formula & symmetry & case & theory & acoustic phonon contribution to electron resistivity (to the nearest 5%) [%] & electron density-of-states effective mass (HSE06) [m0] \\
\hline
Cs$_{2}$HgO$_{2}$ & No. 139 & carriers: electrons & PBEsol, with HSE06's band energies & 0.0 & 2.79 \\
CaCdGe$_{2}$O$_{6}$ & No. 146 & carriers: electrons & PBEsol, with HSE06's band energies & 5 & 0.30 \\